WSSe [R3m], freestanding sheet, 2 ML / PBEsol+D3(BJ)-ATM / cleavage energy 0.81 J m-2
LiInBr2I2 [P2/m], sheet, 1 layer / PBE+D3(BJ) / cleavage energy 0.22 J m-2